## rock-salt yttrium(III) phosphide
r2SCAN+rVV10 results
relative energy of the sphalerite-type modification: 610 meV/atom